Compound  Space group  Method  Result
Y4Rh5In  P4/mmm, no. 123  DFT (r2SCAN)  resistivity times mean free path along worst axis 24.7 ×10⁻¹⁶ Ω m²
NH4Fe3(SO4)2(OH)6  C2  the RPA on the spins' coupling (on r2SCAN+U's orbitals)  lead of parallel spins by the RPA -60 meV per magnetic atom; coupling across one anion by the RPA -22.6 meV